Computed values

Formula, Symmetry, Functional, "Unit-cell volume (hexagonal axes, Z = 3) [Å³]"
BiAs, #160, r2SCAN+D4, 168.1